## zinc-blende AlP (110) surface [F-43m, no. 216], AlP-terminated, with AlP beneath
r2SCAN meta-GGA results
E_CBM − ESS (lowest unoccupied surface state): 0.40 eV
direction-averaged surface stress (tensile positive): 0.6 N/m